DFT results

| crystal | symmetry | theory | remark | result | experiment |
|---|---|---|---|---|---|
| ordered Zr0.5Ti0.5As | P6_3mc | the RPA on formation and cohesion (on PBEsol's orbitals) | from hcp Zr, hcp Ti and grey As | formation energy by the RPA -1.12 eV per atom | - |
| Cu3HgS8 | R-3 | the RPA on formation and cohesion (on PBEsol's orbitals) | - | formation energy by the RPA -0.11 eV per atom; cohesive energy by the RPA 2.74 eV per atom | - |
| L12 NbZn3 | Pm-3m | the RPA on formation and cohesion (on PBEsol's orbitals) | - | formation energy by the RPA -0.20 eV per atom | - |
| NiRhP | P-62m | the RPA on formation and cohesion (on PBEsol's orbitals) | - | formation energy by the RPA -0.55 eV per atom | - |
| LaPtCd2 | Cmcm | the RPA on formation and cohesion (on PBEsol's orbitals) | - | formation energy by the RPA -0.67 eV per atom | - |
| NiAl | P2_13 | the RPA on formation and cohesion (on PBEsol's orbitals) | - | formation energy by the RPA -0.56 eV per atom | NiAl (Pm-3m): formation enthalpy -118 kJ/mol |
| zinc-blende BP | F-43m | the RPA on formation and cohesion (on PBEsol's orbitals) | - | formation energy by the RPA -0.51 eV per atom; cohesive energy by the RPA 4.94 eV per atom | formation enthalpy -29 kcal/mol (cubic, 295 K, from violet phosphorus), cohesive energy 5.1 eV per atom (heats of formation) |
| AuAl | Pnma | the RPA on formation and cohesion (on PBEsol's orbitals) | - | formation energy by the RPA -0.41 eV per atom; cohesive energy by the RPA 3.62 eV per atom | AuAl (β): formation enthalpy -77.4 kJ/mol, or -0.401 eV/atom |
| CaHg2 | I4/mmm | the RPA on formation and cohesion (on PBEsol's orbitals) | - | formation energy by the RPA -0.48 eV per atom; cohesive energy by the RPA 1.21 eV per atom | CaHg2 (phase not stated): formation enthalpy -169 kJ/mol, or -0.584 eV/atom (298 K, Knudsen effusion mass spectrometry) |
| ScZnGa2 | P4/mmm | the RPA on formation and cohesion (on PBEsol's orbitals) | - | formation energy by the RPA -0.50 eV per atom; cohesive energy by the RPA 3.00 eV per atom | - |
| BaGaSn | P-6m2 | the RPA on formation and cohesion (on PBEsol's orbitals) | from white Sn | formation energy by the RPA -0.66 eV per atom | - |
| NbMo3 | Immm | the RPA on formation and cohesion (on PBEsol's orbitals) | - | formation energy by the RPA -0.09 eV per atom | - |
| D022-TiGa3 | I4/mmm | the RPA on formation and cohesion (on PBEsol's orbitals) | from hcp Ti | formation energy by the RPA -0.40 eV per atom | - |
| ZrPt | Pnma | the RPA on formation and cohesion (on PBEsol's orbitals) | from hcp Zr | formation energy by the RPA -1.12 eV per atom | ZrPt (Cmcm): formation enthalpy -190 kJ/mol |
| SrAs3 | C2/m | the RPA on formation and cohesion (on PBEsol's orbitals) | - | formation energy by the RPA -0.62 eV per atom | - |
| double perovskite K2LiScF6 | - | the RPA on formation and cohesion (on PBEsol's orbitals) | - | formation energy by the RPA -3.51 eV per atom; cohesive energy by the RPA 4.54 eV per atom | - |